Simulation summary

## cesium calcium antimonide CsCaSb in P4/nmm
r2SCAN+rVV10 results
volume of the conventional unit cell: 255.5 Å³
number of atoms in the cell: 6

## intermetallic Rb₂AuBi in Cmcm
WC results
volume of the conventional unit cell: 598.4 Å³
number of atoms in the cell: 16

## intermetallic V₇Co in I4/mmm
DFT (PBEsol) results
volume of the conventional unit cell: 198.9 Å³
number of formula units Z: 2
volume per atom: 12.43 Å³

## palladium silver hydride Pd₃AgH in Pm3̄m
DFT (PBE) results
volume of the conventional unit cell: 66.05 Å³
number of formula units Z: 1